Compound	Symmetry	Theory	Total magnetic moment [μB per formula unit]	μ_0M_s [T]	Spin polarisation at the Fermi level [%]
CmTc2O8	Fm-3m	DFT (r2SCAN)	6.35	0.34	-59
YbCmTe3	Cmcm	r²SCAN+rVV10	6.33	0.46	65